According to PET-OMat-S (machine-learned potential), AgNi3AuSn in R3m (remark: doubtful: the cell and its end members may not have kept one structure) has an enthalpy of mixing ΔH_mix from the F4̄3m end members AgNi₄Sn and AgAu₄Sn of 37.48 meV/atom.